Formula  Symmetry  Functional  Result
gallium diiodide  #12  rVV10  cell volume (12 atoms) 487.2 Å³
MgNaP  #187  GGA-PBEsol  unit-cell volume 71.02 Å³; number of formula units Z 1; volume per atom 23.67 Å³